Computed values

KNa$_{2}$HgF$_{6}$ (R3) by r2SCAN → magnetisation 0.074 T, spin polarisation at Fermi level -100 %
NiTa2F12 (P-1) by r2SCAN+U+rVV10 → magnetisation 0.12 T
YVFe$_{4}$ (F$\bar{4}$3m) by r2SCAN → magnetisation 0.80 T, spin polarisation at Fermi level -54 %
ZrVAl (P4mm) by r2SCAN → magnetisation 0.054 T, spin polarisation at Fermi level 24 %